r²SCAN+rVV10 run on α-Al(100)/cubic AlP(100) interface, lattice match 2 finished: minimum interfacial distance = 2.50 angstrom, interface dipole barrier = -0.383 eV
r²SCAN+rVV10 run on tetragonal TaO₂(100)/α-AlAsO₄(011̄2) interface, lattice match 2 finished: minimum interfacial distance = 1.80 angstrom, interface dipole barrier = -2.01 eV
r²SCAN+rVV10 run on cubic Mo₃Ga(100)/tetragonal MnF₂(100) interface finished: minimum interfacial distance = 2.08 angstrom, interface dipole barrier = -1.26 eV
r²SCAN+rVV10 run on cubic LaPb₃(110)/orthorhombic Sc₂Se₃(001) interface finished: minimum interfacial distance = 2.99 angstrom, interface dipole barrier = -1.14 eV
r²SCAN+rVV10 run on rhombohedral Sb(0001)/tetragonal WO₃(001) interface finished: minimum interfacial distance = 2.70 angstrom, interface dipole barrier = -2.18 eV
r²SCAN+rVV10 run on cubic TiW(100) [bcc (100)]/rhombohedral CuAlO₂(011̄2) interface finished: minimum interfacial distance = 1.90 angstrom, interface dipole barrier = -0.27 eV
r²SCAN+rVV10 run on P63/mmc Pt2B(0001) on I-42m Cu2CdSnTe4(101) finished: minimum interfacial distance = 2.62 angstrom, interface dipole barrier = 0.79 eV
r²SCAN+rVV10 run on hexagonal LaZn₅(101̄0)/orthorhombic BaTiO₃(100) interface finished: minimum interfacial distance = 2.10 angstrom, interface dipole barrier = -1.02 eV